TaNb3B2C2 (space group #8) was studied in r2SCAN, where its volume equals 11 Å³ per atom.
La4PdIn12 (space group Im-3m) was studied in r2SCAN, where its volume equals 26 Å³ per atom.